Calculated properties

Calculations on the orthorhombic YAlO3(100)/cubic Au(110) interface with r2SCAN+rVV10 (remark: this method missed its lab check) yield a bulk-crystal DC dielectric constant of the film material in the thickness direction of 16.0 and an ion-clamped dielectric constant of the film's bulk crystal perpendicular to the film plane of 3.89.
Calculations on the monoclinic La2SiO5(010)/cubic Rh(111) interface with r2SCAN+rVV10 (remark: this method missed its lab check) yield a bulk-crystal DC dielectric constant of the film material in the thickness direction of 14.5 and an ion-clamped dielectric constant of the film's bulk crystal perpendicular to the film plane of 3.65.
With r2SCAN+rVV10, we obtain for the cubic BaF2(111)/cubic HfN(100) interface (remark: this method missed its lab check) a bulk-crystal DC dielectric constant of the film material in the thickness direction of 7.33 and an ion-clamped dielectric constant of the film's bulk crystal perpendicular to the film plane of 2.30.
With r2SCAN+rVV10, we obtain for the hexagonal Si3N4(0001)/1L GaSe interface (remark: this method missed its lab check) a bulk-crystal DC dielectric constant of the film material in the thickness direction of 7.77 and an ion-clamped dielectric constant of the film's bulk crystal perpendicular to the film plane of 4.09.